Gd3NbO7 (Cmcm) was studied in r²SCAN, where its electron mass (along c) equals 0.92 m_e, its electron mass (along b) equals 2.2 m_e and its electron mass (along a) equals 4.3 m_e.
K2SnO3 (#62) was studied in r²SCAN (remark: without LO-TO splitting), where its highest zone-center phonon frequency equals 696 cm-1.
Within r2SCAN+rVV10, YAuSb (P3m1) is found to have an electrons per atom (filled shells, Sb 5p) of 3.8 and a band centre from the Fermi level (filled shells, Sb 5p) of -3.46 eV.
Within PBEsol+D3, Sr2LaInTe4 (#10) is found to have a shear modulus (Hill average) of 22.12 GPa, a Young's modulus (Hill average) of 55.79 GPa, a Poisson's ratio (Hill average) of 0.261, a longitudinal speed of sound in a polycrystal of 3.493 km/s, a transverse speed of sound in a polycrystal of 1.985 km/s and an elastic Debye temperature of 201.4 K.